DFT results

compound	space group	theory	vibrational entropy at 50 K [J/(mol K)]	vibrational entropy at 100 K [J/(mol K)]	vibrational entropy at 200 K [J/(mol K)]	vibrational entropy at 298 K [J/(mol K)]	vibrational entropy at 600 K [J/(mol K)]	vibrational entropy at 1000 K [J/(mol K)]
Ti3Pt4Sb4 (titanium platinum antimonide)	I-42m, tetragonal	DFT (r2SCAN)	41	129	276	376	562	701